We ran DFT-r2SCAN on F4SnZn [C2/c] and found that its ion-clamped dielectric constant (r²SCAN) is 3.25.
We ran DFT-r2SCAN on BiAsO3 [P-1] and found that its ion-clamped dielectric constant (r²SCAN) is 5.09.
We ran DFT-r2SCAN on AlBeGaTe4 [I-4] and found that its ion-clamped dielectric constant (r²SCAN) is 7.98.
We ran DFT-r2SCAN on CaPSbSi [I2_12_12_1] and found that its ion-clamped dielectric constant (r²SCAN) is 10.03.
We ran DFT-r2SCAN on chalcopyrite zinc tin diphosphide and found that its ion-clamped dielectric constant (r²SCAN) is 10.56. In the lab, it shows an electronic permittivity of 8.08 (chalcopyrite, 300 K).
When LuTa7O19 [P-6c2] is calculated with DFT-r2SCAN, the ion-clamped dielectric constant (r²SCAN) is 5.06.